| formula | space group | theory | result |
|---|---|---|---|
| Ce3WO6Cl3 | P63/m, no. 176 | r2SCAN+U | unit cell volume (26 atoms) 413.4 Å³ |
| GaSnBiTe | R3m | r2SCAN+rVV10 | unit cell volume (hexagonal axes, 12 atoms) 407.6 Å³ |
| NiAs-type SnCu | - | PET-OMat-S (machine-learned potential) | unit cell volume 77.62 Å³; number of formula units Z 2; volume per atom 19.41 Å³ |
| Al2Co | I4/mmm, no. 139 | MACE-MPA-0 (machine-learned potential) | unit cell volume (6 atoms) 75.58 Å³ |